Formula & Space group & Functional & Result \\
\hline
rock-salt TiC & Fm-3m & PBE & unit cell volume (8 atoms) 81.69 Å³; volume per atom 10.21 Å³ \\
CaNiSi2 & Cmcm & PBEsol & unit cell volume (16 atoms) 262.0 Å³; volume per atom 16.37 Å³ \\
Ir$_2$FeSb$_2$ & P$\bar{6}$m2 & PBE & unit cell volume 88.10 Å³; number of atoms in the cell 5; volume per atom 17.62 Å³ \\
Al$_3$Ag$_2$ & P$\bar{3}$m1 & r2SCAN+D3(BJ)+SOC & unit cell volume 86.44 Å³; number of formula units Z 1; volume per atom 17.29 Å³ \\